Simulation summary

According to r2SCAN+SOC, monoclinic Cu2In2S3Te (C2) has a unit cell volume of 371.8 Å³ and a number of formula units Z of 2.
At the r2SCAN level, Zr3Rh2IrAl3 (P-62m) shows a unit cell volume of 155.2 Å³ and a number of atoms in the cell of 9.
At the r2SCAN+rVV10 level, tetragonal MoPtNi2 (I-4m2) shows a unit cell volume of 101.7 Å³ and a number of formula units Z of 2.
According to B3LYP, Si16SeS31 (C2) has a volume of the conventional unit cell of 2314 Å³ and a number of formula units Z of 2.
At the PBEsol level, orthorhombic Sn2SiC3 (Imm2) shows a unit-cell volume of 166.0 Å³ and a number of formula units Z of 2.
According to r2SCAN, tetragonal RbMnCoAs2 (P4/mmm) has a cell volume (20 atoms) of 447.0 Å³.
At the rVV10 level, cubic Pu4BiP3 (Pm-3m) shows a cell volume of 211.5 Å³ and a number of atoms in the cell of 8.
At the PBEsol+D3(BJ) level, rhombohedral ordered InSe0.5S0.5 (R3m) shows a cell volume (hexagonal axes) of 312.3 Å³ and a number of atoms in the cell of 12.
At the HSE06 level, Li3AgI4 (Pmm2) shows a cell volume V of 269.2 Å³ and a number of formula units Z of 1.
According to MACE-MPA-0 (machine-learned potential), tetragonal Fe14CoNi (I4/mmm) has a cell volume V of 378.4 Å³, a number of formula units Z of 2 and a volume per atom of 11.83 Å³.
At the r2SCAN level, triclinic ordered Zn0.5Hg0.5Se0.25S0.75 (P1) shows a volume of the conventional unit cell (8 atoms) of 184.5 Å³.
At the PBEsol level, trigonal WMoN2 (P3m1) shows a unit cell volume of 46.08 Å³ and a number of formula units Z of 1.
At the rMS-RPBEl level, CaCuAs (P63/mmc) shows a unit cell volume of 123.0 Å³, a number of formula units Z of 2 and a volume per atom of 20.49 Å³.
At the PBEsol level, monoclinic Ni2BiSbP2 (P21) shows a unit cell volume (Z = 2) of 202.9 Å³.
At the r2SCAN level, BaMg3 (Fm-3m) shows a unit cell volume of 487.7 Å³ and a number of atoms in the cell of 16.
According to PET-MAD-S 1.6 (machine-learned potential), tetragonal NaBaSeF (P4/nmm) has a volume of the unit cell (Z = 2) of 195.0 Å³.
At the r2SCAN level, cubic Mn2GaS4 (Fd-3m) (remark: not the ground state) shows a volume of the unit cell (Z = 8) of 1065 Å³.
According to optB88-vdW, monoclinic ordered HfSe1.75Te0.25 (Cm) has a unit cell volume (24 atoms) of 639.2 Å³.
According to PBEsol, marcasite-type CoSb2 has a volume of the conventional unit cell (Z = 2) of 117.5 Å³.
According to SevenNet-0 (machine-learned potential), tetragonal K2AuInI6 (P4/mmm) has a volume of the unit cell (10 atoms) of 420.5 Å³.
According to r2SCAN, tetragonal YVFe2 (P4/mmm) has a cell volume V of 65.56 Å³ and a number of atoms in the cell of 4.
According to SevenNet-l3i5 (machine-learned potential), tetragonal LuNbO4 (P-4m2) has a volume of the unit cell of 67.88 Å³, a number of formula units Z of 1 and a volume per atom of 11.31 Å³.
At the PET-MAD-S 1.6 (machine-learned potential) level, cubic PdMg2 (Fm-3m) shows a cell volume of 248.5 Å³ and a number of formula units Z of 4.
According to MACE-MPA-0+D3(BJ) (machine-learned potential), TlGaSSe (P3m1) has a unit cell volume of 210.0 Å³ and a number of formula units Z of 2.
At the r2SCAN level, monoclinic Cs3La3TeS5 (Cm) shows a cell volume V (Z = 2) of 831.4 Å³ and a volume per atom of 34.64 Å³.
According to r2SCAN, tetragonal Ti3Re2Ni (P4/mmm) has a unit cell volume (Z = 1) of 87.06 Å³.
At the r2SCAN level, orthorhombic SnSi5C6 (Pmm2) shows a volume of the conventional unit cell of 133.8 Å³ and a number of formula units Z of 1.
According to PET-OMat-S+D3(BJ) (machine-learned potential), wurtzite BP (P63mc) has a unit cell volume of 45.77 Å³, a number of formula units Z of 2 and a volume per atom of 11.44 Å³.
According to PBE, TlBi2Cl7 (Cmcm) has a unit cell volume (Z = 4) of 1538 Å³.
At the PET-OMat-S (machine-learned potential) level, monoclinic Ge2BiInSe5 (Cm) shows a unit cell volume of 494.6 Å³ and a number of formula units Z of 2.
At the r2SCAN level, orthorhombic CaYCu2Ga4 (Amm2) shows a cell volume (16 atoms) of 284.2 Å³.
According to RPBE, corundum-type Ti2O3 (R-3c) has a unit-cell volume (hexagonal axes) of 323.8 Å³, a number of atoms in the cell of 30 and a volume per atom of 10.79 Å³.